Simulation summary

Compound & Symmetry & Case & Functional & Remark & Result \\
\hline
Cu$_{2}$TiSe$_{3}$ & C2/m & T/K = 300 & r2SCAN meta-GGA & - & lattice thermal conductivity 2.3 W/(m K); isotopically pure lattice thermal conductivity 2.3 W/(m K); lattice thermal conductivity in 100 nm grains 1.4 W/(m K); lattice thermal diffusivity 1.1 mm²/s; isochoric heat capacity 2.00 MJ/(m³ K); heat capacity weighted anharmonic linewidth percent of frequency 3.6 \\
CaNbB$_{4}$ & - & (11-20)-oriented film, with a thickness of about 8 Å & HISS & - & computed band gap 0.00 eV \\
Bi$_{2}$MgVO$_{6}$ & P2$_{1}$/c & - & r²SCAN+U & - & energy above hull 54 meV/atom; density 8.09 g/cm³; formation energy with spin-orbit coupling -1.942 eV/atom \\
Ta4CN & C2/m & - & r2SCAN meta-GGA & - & elastic constant (C44) 194 GPa; elastic constant (C55) 163 GPa; elastic constant (C66) 102 GPa; elastic constant (C15) -10.1 GPa; elastic constant (C25) 37.5 GPa; elastic constant (C35) -10.8 GPa \\
Na$_{4}$MgTeO$_{6}$ & C2 & holmium replacing sodium, Wyckoff position 2b at (0, 0.16, 0.5) & r²SCAN with HSE06 band edges & further charges may be stable & zero phonon line (hole capture at charge 0) 3.38 eV; relaxation energy (hole capture at charge 0) 1.10 eV; mean phonon energy (hole capture at charge 0) 60 meV; lower bound on the Huang Rhys factor (hole capture at charge 0) 18.4; classical barrier to nonradiative capture (hole capture at charge 0) 1.17 eV; emission peak if radiative (hole capture at charge 0) 2.27 eV \\
SrTiF$_{6}$ & R-3 & - & r2SCAN meta-GGA & - & electron Frohlich coupling 17.2; mean longitudinal polar phonon 50 meV \\
NaIn$_{3}$F$_{6}$ & Fm-3m & - & r2SCAN meta-GGA & - & electron density of states mass 1.2 m_e; effective density of conduction states at 300 K 3.5e+19 per cm³; distance to the next conduction band 1.12 eV; hole mass 2.0 m_e; hole density of states mass 4.8 m_e; effective density of valence states at 300 K 2.6e+20 per cm³ \\
Cs$_{3}$Ge$_{2}$Br$_{3}$Cl$_{4}$ & Imm2 & - & r²SCAN+rVV10 & - & mean Bader basin volume (Cs) 39.3 Å³; mean Bader basin volume (Ge) 16.6 Å³; mean Bader basin volume (Br) 36.1 Å³; mean Bader basin volume (Cl) 34.4 Å³ \\
Sn$_{2}$O$_{4}$Se & P2$_{1}$ & - & r²SCAN+rVV10 & - & formation energy -1.59 eV/atom \\
C40H32N2O4 & P-1 & - & r²SCAN+rVV10 & - & field gradient Vzz (N) -8.18 ×10²¹ V/m²; field gradient's asymmetry (N) 0.21; quadrupole coupling size (N) 4.04 MHz; highest NQR line (N) 3.24 MHz \\
Au(111) [Fm-3m] deposited on BiCuS$_{2}$(100) [Pnma], lattice match 2 & - & - & r²SCAN+rVV10 & this method failed a lab check: work of separation & work of separation 1.22 J/m² \\
Cs$_{2}$KCrH$_{6}$ & Fm-3m & - & r2SCAN meta-GGA & - & Neel temperature 0.91 K; mean field temperature 1.5 K; Curie Weiss temperature -4.5 K; magnon bandwidth 0.52 meV \\